Calculated properties

compound	symmetry	theory	result
Ni3Pt3PdMn	P4mm	GGA-PBEsol	unit cell volume 103.6 Å³; number of atoms in the cell 8
EuGe2-type SrGe2	-	GGA-PBE	unit cell volume (Z = 1) 78.00 Å³; volume per atom 26.00 Å³
TiHfSi2	Pmc21	GGA-PBE	unit cell volume 129.1 Å³; number of formula units Z 2
In2SrSe4	Cccm	CHGNet 0.3.0 (machine-learned potential)	cell volume V (Z = 4) 862.0 Å³
SnHf3	P63/mmc	LDA	cell volume V (8 atoms) 163.0 Å³
La2SO6	C2/c	GGA-PBE	cell volume 504.0 Å³; number of atoms in the cell 36
Zn2La3Si	Cmmm	GGA-PBEsol	unit cell volume 298.0 Å³; number of atoms in the cell 12
Cu2AgPt	Pmm2	r²SCAN	unit cell volume (Z = 1) 56.06 Å³